DFT results

crystal, symmetry, functional, result
Mg2VRh3, P4/mmm, r²SCAN, unscreened free-carrier plasma energy ħω_p 3.15 eV; unscreened plasma energy (minimum over polarisation directions) 2.16 eV; lowest bulk plasmon energy 13.49 eV; localized surface plasmon resonance quality factor −ε_1/ε_2 at 633 nm 0.01; total solar absorptance of an opaque surface 39 %; light transmittance τ_v of a 10 nm layer 20 %
RbLiPb2I6, R3, r2SCAN+rVV10, mean Bader effective charge Q_B of Rb 0.82 e; mean Bader effective charge Q_B of Li 0.92 e; mean Bader effective charge Q_B of Pb 1.02 e; mean Bader effective charge Q_B of I -0.63 e
Sr6YMn(BO3)6, P-1, r2SCAN+U, electron effective mass along a 16 m0
Pm-3m YAg(110) on Im-3m Nb(110), -, r2SCAN+rVV10, work of separation W_sep 2.88 J/m²; d_min (film–substrate) 2.73 Å; work function difference (YAg minus Nb) -1.24 eV